{"compound": "BeGeAs2", "space_group": "I-42d", "system": "temperature: 300, mass of: Be, mass: 65.4", "method": "Boltzmann equation in r²SCAN+rVV10, with Be's mass set to 65.4", "coherence fraction κC/(κP + κC) at 300 K from r2SCAN BTE calculations with one element's mass modified [%]": 1.00, "four-phonon scattering fraction for heat-carrying modes at 300 K from the Boltzmann transport equation with r2SCAN and an altered atomic mass for one element [%]": 6.5, "Λ50 at 300 K (phonon BTE, r2SCAN, mass of one element changed) [nm]": 124.3, "κL along a at 300 K (BTE, r2SCAN, one element's mass modified) [W m-1 K-1]": 39.06, "b-axis lattice thermal conductivity at 300 K (BTE, r2SCAN) with the atomic mass of one element changed [W m-1 K-1]": 39.06, "c-axis lattice thermal conductivity at 300 K from the Boltzmann transport equation in r2SCAN with the atomic mass of one element altered [W m-1 K-1]": 38.26}
{"compound": "cubic ZrCa₆O₈", "space_group": "Fm3̄m", "system": "temperature: 300, grain: 20, mass of: O, mass: 79.0", "method": "Boltzmann equation in r²SCAN, with O's mass set to 79", "coherence fraction κC/(κP + κC) at 300 K from r2SCAN BTE calculations with one element's mass modified [%]": 7.46, "four-phonon scattering fraction for heat-carrying modes at 300 K from the Boltzmann transport equation with r2SCAN and an altered atomic mass for one element [%]": 6.2, "Λ50 at 300 K (phonon BTE, r2SCAN, mass of one element changed) [nm]": 26.7, "κL along a at 300 K (BTE, r2SCAN, one element's mass modified) [W m-1 K-1]": 5.04, "b-axis lattice thermal conductivity at 300 K (BTE, r2SCAN) with the atomic mass of one element changed [W m-1 K-1]": 5.04, "c-axis lattice thermal conductivity at 300 K from the Boltzmann transport equation in r2SCAN with the atomic mass of one element altered [W m-1 K-1]": 5.04}
{"compound": "behierite (tantalum orthoborate)", "system": "temperature: 300, mass of: Ta, mass: 91.2", "method": "Boltzmann equation in r²SCAN, with Ta's mass set to 91.2", "coherence fraction κC/(κP + κC) at 300 K from r2SCAN BTE calculations with one element's mass modified [%]": 0.96, "four-phonon scattering fraction for heat-carrying modes at 300 K from the Boltzmann transport equation with r2SCAN and an altered atomic mass for one element [%]": 2.1, "Λ50 at 300 K (phonon BTE, r2SCAN, mass of one element changed) [nm]": 133.8, "κL along a at 300 K (BTE, r2SCAN, one element's mass modified) [W m-1 K-1]": 43.45, "b-axis lattice thermal conductivity at 300 K (BTE, r2SCAN) with the atomic mass of one element changed [W m-1 K-1]": 43.45, "c-axis lattice thermal conductivity at 300 K from the Boltzmann transport equation in r2SCAN with the atomic mass of one element altered [W m-1 K-1]": 55.38}